crystal, method, wire-grid polarization extinction ratio (PER) at 365 nm [dB], transmittance of the wire-grid polarizer at 365 nm [%]
zinc-blende InAs, "Meep, on r²SCAN with the gap of HSE06", 22.9, 68